Calculated properties

compound	space group	method	g(EF) [per eV per atom]
BaNi5Ge3	#63	DFT-r2SCAN	0.50